Calculated properties

Zn2In2Se5 [I-4] by r2SCAN+rVV10 → formation energy -0.75 eV per atom